Computed values

We ran GGA-PBEsol on ZrTiSi2 (space group #31) and found that its unit cell volume is 127.3 Å³ and its number of formula units Z is 2.
When Ga3Al2P3S3 (space group #25) is calculated with r²SCAN, the unit-cell volume is 233.2 Å³ and the number of formula units Z is 1.
We ran GGA-PBE on LaRh (space group #63) and found that its cell volume V is 191.4 Å³ and its number of formula units Z is 4.
When Y4PtAu3Sn4 (space group #215) is calculated with GGA-PBEsol, the cell volume V (Z = 1) is 290.9 Å³ and the volume per atom is 24.24 Å³.
When gold monoselenide (space group #12) is calculated with BEEF-vdW, the cell volume V (8 atoms) is 216.3 Å³ and the volume per atom is 27.04 Å³.
When RbCsAg2Te2 (space group #12) is calculated with GGA-PBEsol, the unit cell volume is 415.6 Å³, the number of atoms in the cell is 12 and the volume per atom is 34.63 Å³.
When SrPd2As2 (space group #139) is calculated with GGA-PBEsol, the cell volume V (Z = 2) is 195.1 Å³.
We ran GGA-PBEsol on Cd3ZnTeSe3 (space group #8) and found that its conventional cell volume is 445.3 Å³ and its number of atoms in the cell is 16.
We ran r²SCAN on Ho4Se (space group #57) and found that its volume of the conventional unit cell is 570.8 Å³, its number of atoms in the cell is 20 and its volume per atom is 28.54 Å³.
We ran GGA-PBEsol on NaLaCo4O8 (space group #216) and found that its volume of the unit cell (56 atoms) is 599.6 Å³ and its volume per atom is 10.71 Å³.
We ran PET-MAD-S 1.6+D3(BJ) (machine-learned potential) on alpha-magnesium hydride (space group #136) and found that its volume of the conventional unit cell (6 atoms) is 58.72 Å³ and its volume per atom is 9.787 Å³.
When V2CoGa (space group #71) is calculated with vdW-DF2, the volume of the unit cell is 106.9 Å³ and the number of atoms in the cell is 8.
When Cs2Pb3F8 (space group #12) is calculated with r²SCAN, the volume of the conventional unit cell is 658.6 Å³, the number of atoms in the cell is 26 and the volume per atom is 25.33 Å³.
We ran PET-OMat-S (machine-learned potential) on lithium chloride (space group #139) and found that its cell volume V is 68.02 Å³ and its number of atoms in the cell is 4.
We ran r2SCAN+rVV10 on MoGe2P6 (space group #2) and found that its unit cell volume is 158.2 Å³ and its number of atoms in the cell is 9.
We ran GGA-PBEsol on La5Ag2Sn (space group #140) and found that its unit-cell volume (Z = 4) is 942.1 Å³.
When NaBiRu2O6 (space group #99) is calculated with MACE-MPA-0 (machine-learned potential), the cell volume is 127.5 Å³ and the number of formula units Z is 1.
We ran PBE+D4 on AuCuBr2 (space group #115) and found that its volume of the conventional unit cell (Z = 1) is 92.97 Å³ and its volume per atom is 23.24 Å³.
We ran HSE on ZrNbMo2Ge2 (space group #31) and found that its cell volume is 198.9 Å³ and its number of atoms in the cell is 12.
When Cs2AgInCl6 double perovskite (space group Fm-3m) is calculated with PET-MAD-S 1.6 (machine-learned potential), the volume of the unit cell (Z = 4) is 1164 Å³.
We ran HSE12s on Ti5In3 (space group #65) and found that its cell volume (Z = 2) is 296.6 Å³.
When K2HgSiSSe3 (space group Cm) is calculated with MACE-MPA-0 (machine-learned potential), the unit cell volume (16 atoms) is 488.7 Å³.
We ran r²SCAN on MnCuSb2 (space group #164) and found that its volume of the unit cell (Z = 1) is 81.00 Å³.
When InAlSn3N4 (space group P3m1) is calculated with r2SCAN+rVV10, the volume of the unit cell is 144.3 Å³, the number of formula units Z is 1 and the volume per atom is 16.03 Å³.
We ran PBE+U on Gd3Pd7BC (space group #194) and found that its unit cell volume (Z = 2) is 403.0 Å³.
We ran SevenNet-l3i5 (machine-learned potential) on A15 V3Sn and found that its unit cell volume is 122.3 Å³ and its number of formula units Z is 2.
When LaHf3As4 (space group #55) is calculated with r2SCAN+rVV10, the cell volume V is 1042 Å³ and the number of formula units Z is 6.
We ran r²SCAN on IrP2 (space group P21/c) and found that its conventional cell volume (12 atoms) is 183.2 Å³.
When MgYAgAu (space group #139) is calculated with OFR2, the unit cell volume (16 atoms) is 321.6 Å³ and the volume per atom is 20.10 Å³.
When MoReIrGe (space group #216) is calculated with DFT-LDA, the conventional cell volume is 231.8 Å³ and the number of atoms in the cell is 16.
When UZnGa (space group P63/mmc) is calculated with GGA-PBEsol, the unit cell volume (Z = 2) is 105.7 Å³.
When strontium hexafluoroplumbate (space group #166) is calculated with GGA-PBEsol, the unit cell volume (hexagonal axes) is 345.9 Å³ and the number of formula units Z is 3.